First-principles data

r2SCAN+rVV10 gives Ni2Se3 (space group #163) a shear modulus of 38 GPa and a Young's modulus of 98 GPa.
r²SCAN gives Rb2W2O3(O2)4·3H2O (space group #2) a shear modulus of 10.2 GPa, a Young's modulus of 26.8 GPa, a Poisson ratio of 0.32, a density of 4.34 g/cm³, a hydrostatic bulk modulus of 24.2 GPa and a universal anisotropy index of 1.0.
r2SCAN+U predicts that ordered Sr0.25Ca0.75VO3 (space group #6) has a shear modulus of 96.4 GPa, a Young's modulus of 246 GPa, a Poisson ratio of 0.27, a density of 4.57 g/cm³, a hydrostatic bulk modulus of 181 GPa and a universal anisotropy index of 0.13.
r²SCAN predicts that HfRu2IrB (space group P4/mmm) has a shear modulus of 170 GPa, a Young's modulus of 423 GPa, a Poisson ratio of 0.24, a density of 14.1 g/cm³, a hydrostatic bulk modulus of 272 GPa and a universal anisotropy index of 0.23.
r²SCAN predicts that VMo2O6 (space group #136) has a shear modulus of 126 GPa and a Young's modulus of 325 GPa.
r2SCAN+U predicts that Li3MnAl3O7 (space group #160) has a shear modulus of 93 GPa and a Young's modulus of 231 GPa.
r2SCAN+rVV10 gives LaAgSn2Se4 (space group #10) a shear modulus of 22.9 GPa, a Young's modulus of 60.7 GPa, a Poisson ratio of 0.33, a density of 6.22 g/cm³, a hydrostatic bulk modulus of 57.0 GPa and a universal anisotropy index of 1.5.
r2SCAN+rVV10 gives CsSbH2Cl8 (space group P-1) a shear modulus of 6.7 GPa, a Young's modulus of 16.7 GPa, a Poisson ratio of 0.26, a density of 2.93 g/cm³, a hydrostatic bulk modulus of 11.3 GPa and a universal anisotropy index of 1.2.
r²SCAN gives HP2-SiS2 (space group P21/c) a shear modulus of 15.4 GPa, a Young's modulus of 38.1 GPa, a Poisson ratio of 0.24, a density of 2.24 g/cm³, a hydrostatic bulk modulus of 23.4 GPa and a universal anisotropy index of 1.6. In experiments on SiS2 (orthorhombic, Ibam), the density is 2.02 g/cm³.
r²SCAN predicts that Na2ZnCl4 (sodium tetrachlorozincate) (space group #62) has a shear modulus of 8.6 GPa, a Young's modulus of 22.6 GPa, a Poisson ratio of 0.31, a density of 2.40 g/cm³, a hydrostatic bulk modulus of 18.9 GPa and a universal anisotropy index of 0.28.
r2SCAN+U predicts that NiAsO2 (space group #166) has a shear modulus of 67.9 GPa, a Young's modulus of 177 GPa, a Poisson ratio of 0.30, a density of 6.01 g/cm³, a hydrostatic bulk modulus of 135 GPa and a universal anisotropy index of 1.5.
r²SCAN gives HfTa4Mo5 (space group #123) a shear modulus of 61.0 GPa, a Young's modulus of 167 GPa, a Poisson ratio of 0.37, a density of 13.6 g/cm³, a hydrostatic bulk modulus of 219 GPa and a universal anisotropy index of 0.46.